* ScPd15Cu4 (P4/mmm), interstitial O: r²SCAN E_bind (single O interstitial) 0.98 eV, relaxation volume of one O interstitial 9.9 Å³, net cell magnetic moment change ΔM for one added O atom 0.00 μ_B